[r2SCAN with HSE06 band edges] Be on O-terminated diamond(001) (remark: this method failed its lab check): n-type SBH = 2.72 eV, p-type SBH = 2.57 eV
[DFT (PBEsol)] MoLa₄SbSe₂ (No. 10): average distance from the Mo site to its 6 nearest neighbors = 2.981 Å